First-principles data

cubic perovskite CsHgF3 was studied in r2SCAN+rVV10, where its enthalpy of formation equals -2.25 eV per atom.

KCuMgSe2 (I-4m2) was studied in r²SCAN, where its ρ equals 3.99 g/cm^3 and its cohesion energy equals 3.41 eV per atom.

Within PBEsol, layered LiRhO2 (uniaxial strain ε = -0.8% along [11-20]) is found to have a lowest ω_opt(Γ) (< 0 if imaginary) of 136.3 cm^-1.

Within PBEsol, Pb (Fm-3m) (remark: doubtful) is found to have a density of states N(E) averaged over approximately E_F ± 0.4 eV of 0.479 states/eV per atom.

ZrWTi2Ge4 (I-4m2) was studied in PBEsol, where its density of states N(E) averaged over approximately E_F ± 0.2 eV equals 0.566 states/eV per atom, its shear modulus (VRH average) equals 37.76 GPa, its E_VRH equals 103.7 GPa, its c11 equals 318.5 GPa, its c12 equals 47.62 GPa and its c13 equals 39.89 GPa.

Within HSE06, Cs2ZrSCl4 (P4/mmm) is found to have a theoretical direct band gap of 3.29 eV.

ZnSb2O4 (I222) was studied in r2SCAN+rVV10, where its hole effective mass in the heaviest direction equals 6.62 m₀, its energy separation between the highest and second-highest valence bands at the VBM k-point equals 0.15 eV, its minimum interband spacing to the next-higher band over near-edge electron states equals 0.28 eV and its closest approach in energy of the top valence band to the next lower band around the VBM equals 0.01 eV.

KBiThS4 (Pmc2_1) was studied in r2SCAN+rVV10, where its ρ equals 5.29 g/cm^3 and its cohesion energy equals 4.66 eV per atom.

Within r²SCAN, Sc2ON (R-3m) is found to have a ρ of 4.46 g/cm^3, an energy relative to the most stable decomposition products of -8 meV/atom, a cohesion energy of 6.69 eV per atom and an electronic DOS g(E_F) of 0.27 per eV per atom.

A 2D sheet of BiSbTe3 (R3m) (3-layer) was studied in PBE+D3(BJ), where its cleaving energy equals 0.47 J/m2.

YO(IO3) (Pca2_1) was studied in r²SCAN, where its mean atomic volume equals 14.1 Å^3/atom.

HgAlS2 (C2/m) was studied in DD-RSH-CAM with spin-orbit coupling, where its theoretical bandgap energy equals 3.36 eV.

Within PBEsol, BaCu2P2 (I4/mmm) (wavelength: 800, thickness: 10) is found to have a lowest principal plasma energy of 3.87 eV, a ratio of the second-largest to the largest principal plasma energy of 1, a transparency bandwidth above the lowest plasmon energy of 0.00 eV, an optical reflectivity at a wavelength of 800 nm of 60 %, a Q_LSP (−ε′/ε″) at 800 nm of 1.35 and a lightness index L* of 60.

UFeAs2 (P4/nmm) was studied in r²SCAN, where its mean atomic volume equals 18.8 Å^3/atom.

PbTm2S4 (Pnma) was studied in r²SCAN, where its elongation of the crystal's equilibrium form equals 1.28, its Wulff shape flatness equals 1.11, its percentage of total facet area from the dominant form in the equilibrium morphology equals 36 %, its surface energy weighted by Wulff facet area fractions equals 0.53 J/m2, its formation energy E_f of 5 nm NPs equals -1.807 eV per atom and its equilibrium crystal shape (ECS) sphericity Ψ equals 0.87.

Within HSE06, GaI (Cmcm) is found to have a theoretical direct band gap of 2.09 eV.

α-BeSO4 was studied in r²SCAN, where its enthalpy of formation equals -1.98 eV per atom. When it is measured, the formation enthalpy is -288.05 kcal/mol (α, 298 K).

Within AFQMC on cohesion (against r2SCAN), CsCuH2 (C2/c) is found to have an AFQMC correction to the cohesive energy of -0.07 eV per atom.

Li4Zn3O5 (C2) was studied in a calculation of effective masses (r2SCAN on HSE06's structure, without spin-orbit coupling), where its lowest hole effective mass in any crystal direction equals 1.45 m₀, its hole effective mass in the heaviest direction equals 2.73 m₀, its energy separation between the highest and second-highest valence bands at the VBM k-point equals 0.08 eV, its minimum interband spacing to the next-higher band over near-edge electron states equals 4.12 eV and its closest approach in energy of the top valence band to the next lower band around the VBM equals 0.03 eV.

Within r²SCAN, Li2PtH2 (I4/mmm) is found to have a ρ of 7.12 g/cm^3, a cohesion energy of 3.25 eV per atom and an electronic DOS g(E_F) of 0.093 per eV per atom.

The (110) surface of HfTiSi2 (Pmc21) (9.0 Å film) was studied in LDA, where its work function Φ equals 3.64 eV.

Ba2TiSnO6 (P4/mmm) (biaxial ε_∥ = -1.5%, (110) plane) was studied in PBEsol, where its lattice constant a equals 4.056 Å, its lattice parameter c equals 7.976 Å, its ρ equals 6.800 g/cm^3, its avg. NN distance r_NN equals 2.151 Å, its shortest Ti–X distance (X in the first shell) equals 1.921 Å and its longest Ti bond length in the first coordination shell equals 2.028 Å.

Within r²SCAN, Rb2Au3Hg (Pmma) is found to have an enthalpy of formation of -0.28 eV per atom.

TiSiC2 (P3m1) (+2.25% uniaxial strain along [11-20]) was studied in MS2 (remark: doubtful: the k-points may have missed a band edge, or a crossing of bands), where its hole effective mass m_h* harmonically averaged over directions equals 0.432 m₀.